Simulation summary

crystal, space group, measured, functional, result
monoclinic F5 Ir1 Li1, #15, -, r²SCAN shifted to the HSE06 gap, "static refractive index n(0) 1.67; ε∞ 2.80; n at 589 nm 1.75; static electronic birefringence 0.021; 589 nm birefringence 0.033; E_onset (direct absorption, α = 1/μm) 2.33 eV"
triclinic Au5 Bi1 S4, #2, -, r²SCAN shifted to the HSE06 gap, "static refractive index n(0) 3.39; ε∞ 11.5; n at 589 nm 3.72; static electronic birefringence 0.333; 589 nm birefringence 0.492; E_onset (direct absorption, α = 1/μm) 0.93 eV"
monoclinic B4 Ba5 F2 O12 Zn2, #15, -, r²SCAN shifted to the HSE06 gap, static refractive index n(0) 1.71; ε∞ 2.93; n at 589 nm 1.73; static electronic birefringence 0.020; 589 nm birefringence 0.022; νd 59
RbHCl, P21/c, -, r²SCAN+rVV10 shifted to the HSE06 gap, static refractive index n(0) 1.47; ε∞ 2.16; n at 589 nm 1.49; static electronic birefringence 0.018; 589 nm birefringence 0.019; νd 49
monoclinic Au1 Co1 S2, #13, -, r²SCAN shifted to the HSE06 gap, "static refractive index n(0) 3.92; ε∞ 15.4; n at 589 nm 4.66; static electronic birefringence 0.807; 589 nm birefringence 0.476; E_onset (direct absorption, α = 1/μm) 0.78 eV"
Ba3PuO6, P21/c, -, r²SCAN shifted to the HSE06 gap, static refractive index n(0) 1.99; ε∞ 3.94; n at 589 nm 2.04; static electronic birefringence 0.025; 589 nm birefringence 0.030; νd 26
CaNiP2O7, P-1, -, r²SCAN+U shifted to the HSE06 gap, static refractive index n(0) 1.69; ε∞ 2.85; n at 589 nm 1.70; static electronic birefringence 0.023; 589 nm birefringence 0.024; νd 69
hexagonal yttrium oxysulphide, #164, refractive index 2.16, r²SCAN shifted to the HSE06 gap, static refractive index n(0) 2.15; ε∞ 4.62; n at 589 nm 2.20; static electronic birefringence 0.001; 589 nm birefringence 0.000; νd 29
BaSrS2, P4/mmm, -, r²SCAN+rVV10 shifted to the HSE06 gap, static refractive index n(0) 2.09; ε∞ 4.36; n at 589 nm 2.18; static electronic birefringence 0.000; 589 nm birefringence 0.001; νd 16
Rb2HgSnBr6, R-3, -, r²SCAN+rVV10 shifted to the HSE06 gap, "static refractive index n(0) 2.34; ε∞ 5.48; n at 589 nm 1.56; static electronic birefringence 0.065; 589 nm birefringence 0.107; E_onset (direct absorption, α = 1/μm) 1.84 eV"
Ca2BN2Cl, Pnma, -, r²SCAN shifted to the HSE06 gap, static refractive index n(0) 1.88; ε∞ 3.53; n at 589 nm 1.92; static electronic birefringence 0.153; 589 nm birefringence 0.172; νd 30
orthorhombic Ba1 Fe1 O4 Y1, #62, -, r²SCAN+U shifted to the HSE06 gap, static refractive index n(0) 2.08; ε∞ 4.32; n at 589 nm 2.14; static electronic birefringence 0.015; 589 nm birefringence 0.018; νd 22